At the r²SCAN+rVV10 level, Ag(001) on TaN-ended Ta2N(11−21) (ε-Fe2N structure) shows a work of separation of 2.71 J/m², a work of adhesion (at most twice the metal's surface energy) of 2.59 J/m², a contact angle of 0 degrees and a spacing of 2.15 Å.

According to r²SCAN, B$_{4}$BaO$_{7}$ (Pmn2$_{1}$, no. 31) (remark: signs depend on the cell's orientation) has an ions' part of the Pockels coefficient (r13) of -0.34 pm/V, an ions' part of the Pockels coefficient (r51) of -0.12 pm/V, an ions' part of the Pockels coefficient (r33) of -0.31 pm/V, an ions' part of the Pockels coefficient (r23) of -0.04 pm/V and an ions' part of the Pockels coefficient (r42) of -0.01 pm/V.

At the r²SCAN level, Co$_{2}$CuNi (P4mm, no. 99) shows a colour CIELAB (L*) of 84, a colour CIELAB (a*) of 3, a colour CIELAB (b*) of 3 and a colour CIELAB (C*) of 4.

According to HSE, 2H-Se$_{2}$W (+1.12% shear strain between [1-100] and [11-20]) has an onset of strong absorption (10 per μm) of 2.199 eV, a reflectance at 589 nm of 38.08 %, a refractive index at 589 nm of 4.208, an extinction coefficient at 589 nm of 0.246, a refractive index at 193 nm of 2.451 and an extinction coefficient at 193 nm of 2.720. In experiments on unstrained Se2W (P63/mmc), the refractive index is 4.5.

At the r²SCAN+rVV10 with HSE06 band edges level, a Ba vacancy in rock-salt BaS (remark: further charges may be stable) shows an emission width at 300 K (electron capture at charge +2) of 0.63 eV.

According to r²SCAN, As$_{2}$CNTi$_{4}$ (P-3m1, no. 164) has a shear modulus of 101 GPa, a Young's modulus of 258 GPa, a Poisson ratio of 0.27, a density of 5.85 g/cm³, a hydrostatic bulk modulus of 186 GPa and a universal anisotropy index of 0.82.

According to r²SCAN, Ba2Ag(BO3)2 (C2/m) (at 600 K) has a cubic forces at classical thermal displacements percent of harmonic of 22, a four phonon percent of heat carrying phonons scattering of 19 and a tunnelling percent of conductivity of 19.

At the GGA-PBEsol level, ZrAgSn (F-43m) shows an elastic constant C44 of 41.77 GPa, a Drude plasma energy (mean over directions) of 4.048 eV, a resistivity times mean free path, ρλ (mean over directions) of 14.16 10⁻¹⁶ Ω m², a Poisson's ratio (Hill average) of 0.359, a longitudinal speed of sound in a polycrystal of 4.346 km/s and a transverse speed of sound in a polycrystal of 2.040 km/s.

At the r²SCAN+rVV10 level, the A15 Nb$_{3}$Au(110)/orthorhombic Ca$_{2}$Ga$_{2}$O$_{5}$(010) interface (remark: this method failed a lab check: work of separation) shows a work of separation of 3.18 J/m².

At the r²SCAN level, alpha-As$_{2}$BaZn$_{2}$ (Pnma, no. 62) shows a band edge's slope at 300 K (valence edge at a fixed lattice) of -0.01 meV/K, a band edge's zero point shift (valence edge at a fixed lattice) of 12 meV and a band edge's shift at 300 K (valence edge at a fixed lattice) of 7 meV.

According to PET-OMat-S (machine-learned potential), InAl3N3P (Amm2) (on the lattice of GaAl3N3P) (remark: without LO-TO splitting) has a highest zone-center phonon frequency of 620 cm-1.

At the r²SCAN+rVV10 level, the hexagonal Ti$_{5}$Si$_{3}$(10-10)/α-Bi$_{2}$Ti$_{4}$O$_{11}$(100) interface (remark: this method failed a lab check: work of separation) shows a work of separation of 3.06 J/m².

At the r²SCAN level, CuMgNiTi (F-43m, no. 216) shows a nearest neighbours (Mg–Ni) of 2.62 Å, a nearest neighbours (Ti–Cu) of 2.62 Å and a nearest neighbours (Ti–Ni) of 2.62 Å.

At the DD-RSH-CAM level, O-site Cl in calcio-olivine (Ca$_{2}$O$_{4}$Si) (site 8d at 0.16 0.56 0.3) shows a transition level above valence band (+1/-1) of 6.58 eV and a transition level below conduction band (+1/-1) of 1.59 eV.

According to HSE, cubic Hf3N4 (I-43d) (-3% uniaxial strain along [110]) has a lowest optical phonon at the zone centre (negative if imaginary) of 95.89 cm⁻¹.

According to HSE12s, NbO$_{12}$Sn$_{2}$Ta$_{3}$ (P1, no. 1) has a volume of 12.8 Å³/atom.

According to HSE, RbCdInI4Br2 (C2) has a shortest distance from I to its first shell of neighbours of 2.914 Å and a longest distance from I to its first shell of neighbours of 3.003 Å.

According to r²SCAN, CaCu$_{2}$La (P2$_{1}$/m, no. 11) has an elastic constant (C11) of 46.7 GPa, an elastic constant (C12) of 44.0 GPa, an elastic constant (C13) of 26.9 GPa, an elastic constant (C22) of 68.2 GPa, an elastic constant (C23) of 42.4 GPa and an elastic constant (C33) of 70.1 GPa.

According to r²SCAN, Au$_{6}$Pd$_{2}$Sc (C2/m, no. 12) has a reflectance (450 nm) of 54 %, a reflectance (550 nm) of 52 %, a reflectance (633 nm) of 56 % and a reflectance (650 nm) of 56 %.

At the r²SCAN level, Sr2MgPt2Al (Ibam) shows a resistivity times mean free path along worst axis of 44.8 ×10⁻¹⁶ Ω m².

According to r²SCAN, AlCu$_{3}$Pt$_{4}$ (I4/mmm, no. 139) has an interband ε2 (0.5 eV) of 90, an interband ε2 (0.75 eV) of 41, an interband ε2 (1 eV) of 33, an interband ε2 (1.25 eV) of 24, an interband ε2 (1.5 eV) of 18 and an interband ε2 (2 eV) of 18.

According to PET-OMat-S (machine-learned potential), Al$_{3}$GaN$_{2}$Sb$_{2}$ (P3m1, no. 156) (remark: without LO-TO splitting) has a highest zone-center phonon frequency of 657 cm-1.

According to r²SCAN+rVV10, BiGaIn (P2$_{1}$/m, no. 11) has an interband ε2 (0.5 eV) of 116, an interband ε2 (0.75 eV) of 93, an interband ε2 (1 eV) of 87, an interband ε2 (1.25 eV) of 61, an interband ε2 (1.5 eV) of 47 and an interband ε2 (2 eV) of 28.

At the r²SCAN+rVV10 shifted to the HSE06 gap level, As$_{2}$CsInMg (C2/m, no. 12) shows a computed onset above band gap of 0.07 eV, an onset of direct absorption at 10 per μm of 2.65 eV, a direct absorption at 589 nm of 6.2 per μm and an efficiency of an ideal solar cell 0.5 μm thick by direct absorption of 30.4 %.

At the r²SCAN with HSE06 band edges level, Ge on As's site in MgCuAs (P4/nmm) shows a transition level above valence band (0/-1) of 0.01 eV and a transition level below conduction band (0/-1) of 0.22 eV.

According to r²SCAN+U, AlBa$_{2}$MoO$_{6}$ (I4/mmm, no. 139) (remark: without LO-TO splitting) has a highest zone-center phonon frequency of 762 cm-1.

At the r²SCAN level, Ca$_{3}$GaZn (Cmcm, no. 63) shows a states at the Fermi level of 0.58 per eV per atom.

At the HSE level, Mn$_{2}$O$_{4}$Zn (I4$_{1}$/a, no. 88) shows a sizes of the largest moments within atomic spheres (Mn) of 3.32 μB.

According to r²SCAN, Ba2AuIn3Ga4 (P-4m2) has a plasma frequency of 4.37 eV, a rms Fermi velocity of 7.26 ×10⁵ m/s, a resistivity times mean free path of 19.9 ×10⁻¹⁶ Ω m², a lowest plasma frequency of 2.91 eV, a highest plasma frequency of 4.93 eV and a resistivity times mean free path along best axis of 15.5 ×10⁻¹⁶ Ω m².

At the r²SCAN level, F$_{5}$SbSr (Pbcm, no. 57) shows a shear modulus of 21.1 GPa, a Young's modulus of 54.6 GPa, a Poisson ratio of 0.29, a density of 4.67 g/cm³, a hydrostatic bulk modulus of 44.2 GPa and a universal anisotropy index of 0.72.

At the r²SCAN level, recoil-free γ-ray resonance absorption by iridium-193 in Ca$_{2}$IrPt$_{3}$Sn$_{4}$ (P-4m2, no. 115) shows an isomer shift against Ir metal (Ir) of -0.93 mm/s.

At the SevenNet-l3i5 (machine-learned potential) level, Al$_{2}$GeSnSr$_{3}$ (Imm2, no. 44) shows a lowest optical phonon at the zone centre (negative if imaginary) of 45.40 cm⁻¹.